Simulation summary

When Co4Ni [Immm] is calculated with PBEsol+DMFT, the largest lasting moment of a d shell in the paramagnet is 0.793 μB, the largest instantaneous moment of a d shell is 1.615 μB and the mass enhancement of the quasiparticles is 2.164.
When Br₂IrTh₂ [R-3m] is calculated with r2SCAN+rVV10, the field gradient's asymmetry (Th) is 0.00 and the field gradient's asymmetry (Br) is 0.00.
When a neutral vacancy on the calcium sublattice in calcium metastannate (CaSnO₃) [Pnma] (Ca-rich conditions) is calculated with r²SCAN, the unrelaxed formation energy is 11.25 eV and the change of net moment is 2 μB.
When In3GaP4 [P-43m] is calculated with r²SCAN, the volume is 24.3 Å³ per atom.